DFT results

compound  symmetry  functional  lowest optical phonon at the zone centre (negative if imaginary) [cm⁻¹]
Co12TaMo3  R-3m  EAM (force field)  -48.26